Within BEEF-vdW, Cu4Ir3CoHf4Sc4 (P-43m, cubic) (remark: doubtful: it includes the strain energy of another functional's geometry) is found to have an energy of mixing from ScHfIrCu and ScHfCoCu in the F-43m structure of 0.902 meV/atom.